Calculated properties

Q: What does r²SCAN give for lithium gadolinium tetraphosphate (C2/c, No. 15)?
A: The E_above_hull is 0.0 meV atom⁻¹, the atomization energy per atom is 5.61 eV atom⁻¹ and the mass per unit volume is 3.55 g cm⁻³.

Q: What does r²SCAN+rVV10 give for Sr3Sn2As4 (C2/c)?
A: The E_above_hull is 112 meV atom⁻¹, the atomization energy per atom is 3.65 eV atom⁻¹, the mass per unit volume is 4.86 g cm⁻³ and the formation energy with SOC is -0.875 eV atom⁻¹.

Q: What does r²SCAN+rVV10 give for Ba2MnHfTe5 (Cmc21)?
A: The E_above_hull is 38 meV atom⁻¹, the atomization energy per atom is 4.38 eV atom⁻¹, the mass per unit volume is 6.19 g cm⁻³ and the formation energy with SOC is -1.360 eV atom⁻¹.

Task: estimate the r²SCAN result for wurtzite magnesium sulfide (P6$_3$mc, No. 186).
Answer: E_above_hull 23 meV atom⁻¹, atomization energy per atom 3.99 eV atom⁻¹ and mass per unit volume 2.06 g cm⁻³
When MgS (Fm-3m) is measured, the cohesive energy is 185 kcal/mol, or 4.01 eV per atom (six-coordinate structure). When MgS (cubic, Fm-3m) is measured, the density is 2.68 g/cm³ (298 K).

Task: estimate the r²SCAN+rVV10 result for KHC$_5$O$_4$S$_2$ (P2$_1$/c, No. 14).
Answer: E_above_hull 195 meV atom⁻¹, atomization energy per atom 5.30 eV atom⁻¹ and mass per unit volume 1.99 g cm⁻³

Q: What does r²SCAN+rVV10 give for HgRuF$_5$ (C2/c, No. 15)?
A: The E_above_hull is 52 meV atom⁻¹, the atomization energy per atom is 3.43 eV atom⁻¹, the mass per unit volume is 7.07 g cm⁻³ and the formation energy with SOC is -1.730 eV atom⁻¹.

Task: estimate the r²SCAN+rVV10 result for C$_{15}$H$_{18}$N$_2$O$_2$ (P1, No. 1).
Answer: E_above_hull 137 meV atom⁻¹, atomization energy per atom 4.86 eV atom⁻¹ and mass per unit volume 1.34 g cm⁻³

Task: estimate the r²SCAN+U result for Rb$_2$KU$_2$O$_7$ (Cmcm, No. 63).
Answer: E_above_hull 27 meV atom⁻¹ and mass per unit volume 6.24 g cm⁻³

Q: What does r²SCAN+rVV10 give for Ca$_2$SnS$_4$ (Ama2, No. 40)?
A: The E_above_hull is 79 meV atom⁻¹, the atomization energy per atom is 4.45 eV atom⁻¹, the mass per unit volume is 3.21 g cm⁻³ and the formation energy with SOC is -1.563 eV atom⁻¹.
Measurements on Ca2SnS4 (orthorhombic, Pnma) find a density of 2.9256 g/cm³ (calculated from X-ray cell).

Q: What does r²SCAN+U give for ScCrF5 (P21/c)?
A: The E_above_hull is 24 meV atom⁻¹ and the mass per unit volume is 3.07 g cm⁻³.

Q: What does r²SCAN+rVV10 give for PtCr$_2$O$_8$ (C2/m, No. 12)?
A: The E_above_hull is 27 meV atom⁻¹, the atomization energy per atom is 4.70 eV atom⁻¹, the mass per unit volume is 5.14 g cm⁻³ and the formation energy with SOC is -1.403 eV atom⁻¹.

Task: estimate the r²SCAN+rVV10 result for CsTiCl$_5$ (Imm2, No. 44).
Answer: E_above_hull 103 meV atom⁻¹, atomization energy per atom 3.76 eV atom⁻¹ and mass per unit volume 2.31 g cm⁻³

Q: What does r²SCAN give for AgSbTeO$_6$ (P$\bar{3}$1c, No. 163)?
A: The E_above_hull is 0.0 meV atom⁻¹, the atomization energy per atom is 3.82 eV atom⁻¹, the mass per unit volume is 6.06 g cm⁻³ and the formation energy with SOC is -1.063 eV atom⁻¹.

Task: estimate the r²SCAN result for monoclinic IrLi4O6Zr (C2).
Answer: E_above_hull 39 meV atom⁻¹, atomization energy per atom 5.23 eV atom⁻¹, mass per unit volume 5.91 g cm⁻³, formation energy with SOC -2.231 eV atom⁻¹ and cohesive energy with SOC 5.17 eV atom⁻¹

Q: What does r²SCAN+rVV10 give for SAt$_2$O$_6$ (C2/c, No. 15)?
A: The E_above_hull is 0.0 meV atom⁻¹, the mass per unit volume is 6.06 g cm⁻³ and the formation energy with SOC is -0.851 eV atom⁻¹.

Q: What does r²SCAN+U give for Sr2YWO6 (P21/c)?
A: The E_above_hull is 14 meV atom⁻¹ and the mass per unit volume is 6.47 g cm⁻³.